| Compound | Symmetry | Functional | Result |
|---|---|---|---|
| Rb<sub>3</sub>Na(TeO<sub>3</sub>)<sub>2</sub> | P-3, No. 147 | r2SCAN+rVV10 | net magnetic moment 0.00 μB/formula unit |
| Cu3Sn(PO4)4 | Pm | r2SCAN | magnetic moment 0.00 μB/formula unit |
| HgIn<sub>2</sub>S<sub>4</sub> | R3m, No. 160 | r2SCAN+rVV10 | net moment 0.00 μB/formula unit |
| FeGa<sub>2</sub> | Pmmm, No. 47 | optB86b-vdW+SOC | total spin moment 0.00 μB per formula unit |